Simulation summary

In4Ga2N3As3 (Cm) | DFT (PBEsol) | cell volume V (Z = 2): 465.3 Å³
Sn(SCN)2 (P-1) | r2SCAN+rVV10 | cell volume (14 atoms): 272.9 Å³ | volume per atom: 19.49 Å³
CaCuTiO4 (I4mm) | SevenNet-0 (machine-learned potential) | conventional cell volume (Z = 2): 156.0 Å³ | volume per atom: 11.14 Å³
AgCuIn2 (P4mm) | DFT-LDA | unit-cell volume (4 atoms): 74.45 Å³ | volume per atom: 18.61 Å³
CuPN2 (I-42d) | PET-OMat-S+D3(BJ) (machine-learned potential) | conventional cell volume (Z = 4): 151.9 Å³ | volume per atom: 9.491 Å³
KSrHfNbO6 (F-43m) | DFT (PBEsol) | unit cell volume: 530.6 Å³ | number of atoms in the cell: 40 | volume per atom: 13.26 Å³
RhP2O6 (C2/c) | DFT (r2SCAN) | conventional cell volume (Z = 8): 911.5 Å³
InCr(BO3)2 (R-3) | DFT (r2SCAN) | unit cell volume (hexagonal axes, Z = 3): 286.2 Å³
PtIn2GeO6 (R3) | DFT (PBEsol) | cell volume (hexagonal axes): 356.6 Å³ | number of formula units Z: 3
Bi16TaNb15O64 (P1) | DFT (r2SCAN) | cell volume V (96 atoms): 1336 Å³
Ba3ZrTi2Se9 (P4mm) | DFT (r2SCAN) | unit cell volume (Z = 1): 406.7 Å³
Ge3SeTe2 (C2/m) | DFT (PBEsol) | volume of the unit cell: 579.9 Å³ | number of atoms in the cell: 24 | volume per atom: 24.16 Å³
SnZnTe2 (P3m1) | r2SCAN+D3(BJ) | cell volume: 264.1 Å³ | number of atoms in the cell: 8
cubic silicon nitride | PBE+D3 | cell volume (56 atoms): 468.4 Å³ | volume per atom: 8.365 Å³
RhTeBr (C2/m) | PET-OMat-S+D3(BJ) (machine-learned potential) | volume of the conventional unit cell (12 atoms): 285.3 Å³
lutetium oxyselenide (P-3m1) | DFT (PBEsol) | unit cell volume (5 atoms): 79.40 Å³